With r2SCAN+SOC, we obtain for ZnSnAsP (space group I212121) (remark: The undoped crystal's own electrons and holes change the coefficient by 10 μV/K or more up to 10¹⁸ per cm³ at 900 K, and the second set's often at heavier doping and lower temperature too. Those values hang on the gap, and on giving electrons and holes the same relaxation time. r2SCAN usually makes a gap too narrow. HSE06 gives these bands a gap of 1.13 eV) a number density of carriers of each sign without doping at 600 K of 8e+15 per cm³ and a number density of carriers of each sign without doping at 900 K of 2e+17 per cm³. Calculations on beta-SnSe with HSE06+SOC yield a number density of carriers of each sign without doping at 300 K of 7.3e+14 per cm³, a number density of carriers of each sign without doping at 600 K of 1.8e+17 per cm³ and a number density of carriers of each sign without doping at 900 K of 1.8e+18 per cm³. Calculations on tetragonal Cu2MoTe4 (space group I-42m) with r2SCAN+SOC (remark: The undoped crystal's own electrons and holes change the coefficient by 10 μV/K or more up to 10¹⁹ per cm³ at 600 K and up to 10²⁰ at 900 K, and the second set's often at heavier doping and lower temperature too. Those values hang on the gap, and on giving electrons and holes the same relaxation time. r2SCAN usually makes a gap too narrow. HSE06 gives these bands a gap of 0.71 eV) yield a number density of carriers of each sign without doping at 300 K of 9.4e+15 per cm³, a number density of carriers of each sign without doping at 600 K of 2.2e+18 per cm³ and a number density of carriers of each sign without doping at 900 K of 2e+19 per cm³. With HSE06+SOC, we obtain for CaRu2P2 (space group I4/mmm) a number density of carriers of each sign without doping at 300 K of 4.9e+21 per cm³, a number density of carriers of each sign without doping at 600 K of 4.9e+21 per cm³ and a number density of carriers of each sign without doping at 900 K of 4.9e+21 per cm³. Calculations on tetragonal WGe2 (space group I4/mmm) with HSE06+SOC yield a number density of carriers of each sign without doping at 300 K of 7.8e+20 per cm³, a number density of carriers of each sign without doping at 600 K of 8.3e+20 per cm³ and a number density of carriers of each sign without doping at 900 K of 9.4e+20 per cm³. Calculations on monoclinic CaRhF5 (space group C2/c) with r2SCAN+SOC (remark: The undoped crystal's own electrons and holes change the coefficient by 10 μV/K or more up to 10¹⁹ per cm³ at 900 K, and the second set's often at heavier doping and lower temperature too. Those values, of which some even have their sign reversed, hang on the gap, and on giving electrons and holes the same relaxation time. r2SCAN usually makes a gap too narrow. HSE06 gives these bands a gap of 3.11 eV; The holes are so heavy that they may hop rather than move in bands, which the calculation assumes) yield a number density of carriers of each sign without doping at 600 K of 7.6e+15 per cm³ and a number density of carriers of each sign without doping at 900 K of 7.3e+17 per cm³. With HSE06+SOC, we obtain for orthorhombic La4N2S3 (space group Pnnm) a number density of carriers of each sign without doping at 900 K of 8.6e+14 per cm³. With r2SCAN+SOC, we obtain for Ba2ZnBiSb (space group Cmc21) (remark: The undoped crystal's own electrons and holes change the coefficient by 10 μV/K or more up to 10¹⁸ per cm³ at 300 K, up to 10¹⁹ at 600 K and up to 10¹⁹ at 900 K, and the second set's often at heavier doping and lower temperature too. Those values, of which some even have their sign reversed, hang on the gap, and on giving electrons and holes the same relaxation time. r2SCAN usually makes a gap too narrow. HSE06 gives these bands a gap of 0.25 eV) a number density of carriers of each sign without doping at 300 K of 1.3e+17 per cm³, a number density of carriers of each sign without doping at 600 K of 2.1e+18 per cm³ and a number density of carriers of each sign without doping at 900 K of 9.2e+18 per cm³.